Calculated properties

| crystal | space group | functional | result |
|---|---|---|---|
| Zr2Sc4C3S3 | C2/c | r²SCAN | mean Bader charge (Sc) 1.73 e; mean Bader charge (Zr) 1.93 e; mean Bader charge (C) -2.19 e; mean Bader charge (S) -1.41 e |
| calcium vanadium oxide (CaVO2) | R-3m | r2SCAN+U | shear modulus 97.7 GPa; Young's modulus 240 GPa; Poisson ratio 0.23; density 4.40 g/cm³; hydrostatic bulk modulus 148 GPa; universal anisotropy index 0.37 |
| TiKPSe5 | C2/m | r2SCAN+rVV10 | shear modulus 8.4 GPa; Young's modulus 22.0 GPa; Poisson ratio 0.31; density 3.87 g/cm³; hydrostatic bulk modulus 18.6 GPa; universal anisotropy index 2.1 |
| SrCaAgSb | F-43m | r2SCAN+rVV10 | mean Bader basin volume (Sr) 19.7 Å³; mean Bader basin volume (Ca) 15.6 Å³; mean Bader basin volume (Ag) 33.5 Å³; mean Bader basin volume (Sb) 45.0 Å³ |